Computed values

| Crystal | Space group | Theory | Remark | Result |
|---|---|---|---|---|
| cubic Au (100)/monoclinic Y2SiO5 (10-1) | - | r2SCAN+rVV10 with HSE06 band edges | this method failed a lab check: a barrier's change between two metals on one substrate | electron barrier height 3.25 eV; hole barrier height 3.31 eV |
| Ba1 Rh2 Si2 | I4/mmm | r2SCAN | - | V_zz at the Ba nucleus -12.5 ×10²¹ V/m²; asymmetry parameter of the electric field gradient at Ba 0.00; absolute value of the nuclear quadrupole coupling constant of barium 71.5 MHz; highest-frequency Ba NQR line 35.8 MHz; V_zz at the Rh nucleus 1.38 ×10²¹ V/m²; asymmetry parameter of the electric field gradient at Rh 0.00 |